Task: estimate the DFT (PBEsol) result for Cs₃TeO₄F (space group P-43m, no. 215).
Answer: unit cell volume (9 atoms) 231.0 Å³

Task: estimate the DFT (r2SCAN) result for CsAsS₂ (space group C2/c, no. 15).
Answer: unit cell volume (16 atoms) 563.4 Å³

Q: What does DFT (PBEsol) give for HfZr₂NbO₈ (space group P-4m2, no. 115)?
A: The unit cell volume (Z = 1) is 129.8 Å³.

Task: estimate the PBEsol+D3(BJ) result for Cs4AuAgAs2 (space group C2/m).
Answer: volume of the unit cell (Z = 2) 503.8 Å³

Q: What does HISS give for In2Au4SbBi (space group Fmmm) (remark: doubtful: it relaxed to a cell whose proportions differ from the given one's by over 8%)?
A: The cell volume V (32 atoms) is 754.1 Å³.

Q: What does PBE+D3 give for 1T-nickel ditelluride (space group P-3m1, no. 164) (remark: D3 may have made this false)?
A: The volume of the unit cell is 65.40 Å³ and the number of atoms in the cell is 3.

Q: What does r2SCAN+rVV10 give for Sc4SbTe3 (space group I4/mmm)?
A: The unit cell volume (16 atoms) is 402.6 Å³ and the volume per atom is 25.16 Å³.

Task: estimate the DFT (r2SCAN) result for Ca₆Ni₁₆Ge₇ (space group Fm-3m, no. 225).
Answer: volume of the conventional unit cell (116 atoms) 1680 Å³ and volume per atom 14.48 Å³

Q: What does DFT (PBEsol) give for NbVO₅ (space group Cm, no. 8)?
A: The cell volume V (14 atoms) is 181.6 Å³.

Task: estimate the PET-OMAD-S (machine-learned potential) result for parascandolaite (potassium magnesium fluoride).
Answer: unit cell volume (Z = 1) 63.59 Å³

Q: What does MACE-MPA-0 (machine-learned potential) give for CsTe₂O₆ (space group R-3m, no. 166) (remark: doubtful)?
A: The cell volume V (hexagonal axes, Z = 6) is 884.0 Å³.

Q: What does MACE-MPA-0 (machine-learned potential) give for Zr3PtNiMnAl3 (space group P-6)?
A: The unit cell volume is 150.2 Å³ and the number of atoms in the cell is 9.